{"compound": "Ba2Cu2O5", "space_group": "Pna21", "method": "r²SCAN", "remark": "signs depend on the cell's orientation", "Pockels coefficient (r33) [pm/V]": 5.98, "Pockels coefficient (r23) [pm/V]": 0.37, "Pockels coefficient (r42) [pm/V]": 0.25, "Pockels coefficient (r51) [pm/V]": -0.25, "Pockels coefficient (r13) [pm/V]": 0.10}